Task: estimate the HSE06 result for the (100) surface of LaAgO (P4/nmm) (10.0 Å film) (remark: doubtful: the gap is so narrow that the bands may be crossed or inverted).
Answer: calculated minimum vertical band gap 0.182 eV

Q: What does r2SCAN+SOC give for F₆NaRbSn (Pbcn, No. 60)?
A: The valence-band spin splitting is 0.00 meV, the α (VB spin splitting) is 0.00 eV Å, the magnitude of the conduction-band spin splitting is 0.00 meV and the conduction band spin splitting parameter α_c is 0.00 eV Å.

Task: estimate the r2SCAN result for CuO₁₄S₂Te₂Tm₂ (P-1, No. 2) (temp. 600 K).
Answer: κ_L,a 1.5 W/(m·K), lattice contribution to the b-axis thermal conductivity 1.0 W/(m·K) and lattice thermal conductivity along the c axis 1.1 W/(m·K)

Q: What does r2SCAN give for ordered Hf₀.₇₅Zr₀.₂₅Nb₂ (R3m, No. 160)?
A: The logarithmic volume derivative of the magnetic moment is 15.3 and the hydrostatic bulk modulus is 147 GPa.

Q: What does r2SCAN give for a neutral Co vacancy in Zr3Co (Cmcm) (Co-rich)?
A: The formation energy of the unrelaxed defect is 1.43 eV and the change in net magnetic moment is 3.3 μB.

Task: estimate the optB88-vdW result for Al₂ZnZr (P4/mmm, No. 123).
Answer: atomic volume 17.1 Å3/atom

Q: What does PET-OMat-S (machine-learned potential) give for NbW4RuC6 (P-6m2)?
A: The lowest zone-center optical phonon frequency (negative if imaginary) is 60.62 cm^-1.

Q: What does r2SCAN give for Cr₂FeTe₄ (C2/m, No. 12)?
A: The Fe 3d partial density of states at the Fermi level per eV per Fe atom is 1.13, the Cr 3d partial density of states at the Fermi level per eV per Cr atom is 0.16, the Te 5s partial density of states at the Fermi level per eV per Te atom is 0.008 and the Te 5p partial density of states at the Fermi level per eV per Te atom is 0.13.

Q: What does r2SCAN+rVV10 shifted to the HSE06 gap give for RbY2InS4 (P-6m2)?
A: The calculated blueshift of the absorption onset from the bandgap is 0.68 eV, the direct absorption edge (α = 10 μm⁻¹) is 3.25 eV, the direct absorption coefficient at 589 nm is 0.00 per μm and the maximum theoretical PV efficiency for a 0.5-micrometer-thick absorber (direct absorption only) is 3.0 %.

Q: What does r2SCAN give for Ba₃O₉Os₂Sr (P-3m1, No. 164)?
A: The total magnetic moment per atom is 0.00 Bohr magnetons per atom.

Task: estimate the WC result for SrCaSb (I4/mmm) (at 6 GPa).
Answer: calculated band gap 0.00 eV

Task: estimate the r2SCAN result for VCoSi/4H-SiC(000-1).
Answer: areal energy density of the interface 2.63 J m⁻²